First-principles data

Within r2SCAN+rVV10, a cubic perovskite cesium magnesium fluoride(211) slab is found to have a surface energy of 0.53 J/m². a Ca3Fe4V6O24(001) slab in #2 (top layer FeO2, then V) was studied in r2SCAN+U, where its surface energy equals 0.50 J/m². a Sr2Co(BO3)2(11-2) slab in #12 (top layer O, then O and Sr) was studied in r2SCAN+U, where its surface energy equals 0.67 J/m². a Sc4AlO3(10-11) slab in #194 was studied in DFT-r2SCAN, where its surface energy equals 1.42 J/m². Within DFT-r2SCAN, a ZnInAsTe(11-20) slab in #160 (4.3 Å film) is found to have a surface energy of 0.37 J/m². a W7Mo5(201) slab in #65 was studied in DFT-r2SCAN, where its surface energy equals 3.33 J/m². Within DFT-r2SCAN, a BGGSe(1-20) slab in #1 is found to have a surface energy of 0.44 J/m². a Pt3AgSn4(100) slab in #64 was studied in DFT-r2SCAN, where its surface energy equals 0.95 J/m². a NaLiCa2Lu2Si2O8F4(001) slab in #43 was studied in DFT-r2SCAN (remark: perhaps lowered by a distortion), where its surface energy equals 1.33 J/m². Within DFT-r2SCAN, a BaAlGeF(102) slab in #129 (top layer AlF, then BaGe) is found to have a surface energy of 0.55 J/m². Within DFT-r2SCAN, a HgZn2Si3As6(010) slab in #33 is found to have a surface energy of 0.56 J/m². Within r2SCAN+rVV10, a Cs3TaSb8(11-1) slab in #5 is found to have a surface energy of 0.17 J/m². Within r2SCAN+U, a LiTaO2(0001) slab in #194 is found to have a surface energy of 1.14 J/m². Within DFT-r2SCAN, a CaW3O9(10-2) slab in #11 is found to have a surface energy of 0.88 J/m². a Hf2Ni(001) slab in #140 (no spin) was studied in DFT-r2SCAN, where its surface energy equals 2.18 J/m². Within r2SCAN+rVV10, a CdZnTe2(110) slab in #122 is found to have a surface energy of 0.40 J/m². Within DFT-r2SCAN, an antiperovskite La3SnN(211) slab is found to have a surface energy of 0.94 J/m². a stannite copper cadmium tin sulfide(102) slab in #121 (top layer 2 S, then Cu2CdSn) was studied in DFT-r2SCAN, where its surface energy equals 0.54 J/m². Within DFT-r2SCAN, an YNiAl2(100) slab in #65 (8.3 Å film) is found to have a surface energy of 1.60 J/m². Within DFT-r2SCAN, an YAuAl(001) slab in #62 (top layer Al, then Au) is found to have a surface energy of 1.63 J/m². Within DFT-r2SCAN, a Ba3Cu2ScInO5Te2(010) slab in #63 (remark: may be polar) is found to have a surface energy of 1.14 J/m². a Ca3AuN(221) slab in #221 was studied in DFT-r2SCAN, where its surface energy equals 0.87 J/m². Within DFT-r2SCAN, a CaNi2P4(100) slab in #70 (5.1 Å film) is found to have a surface energy of 0.85 J/m². Within DFT-r2SCAN, a CsCuGeTe3(201) slab in #103 (remark: perhaps lowered by a distortion) is found to have a surface energy of 0.18 J/m². Within DFT-r2SCAN, a Ti6ZnSb(111) slab in #200 is found to have a surface energy of 1.74 J/m². Within DFT-r2SCAN, a Th5Si4(11-20) slab in #191 is found to have a surface energy of 1.43 J/m². Within DFT-r2SCAN, a TbRuGa3(210) slab in #221 is found to have a surface energy of 1.56 J/m². The (110) surface of SrCa3Zn2 in P4mm (5.3 Å film) was studied in DFT-PBEsol, where its surface energy equals 0.58 J/m². Within DFT-r2SCAN, an YNi3(01-12) slab in #166 is found to have a surface energy of 1.82 J/m². Within DFT-r2SCAN, a half-Heusler TiNiSb(111) slab is found to have a surface energy of 1.17 J/m². Within DFT-PBEsol, a TaCrGe(10-10) slab in #189 (no spin) is found to have a surface energy of 2.82 J/m². a Zr7N8(100) slab in #225 was studied in DFT-r2SCAN, where its surface energy equals 1.45 J/m².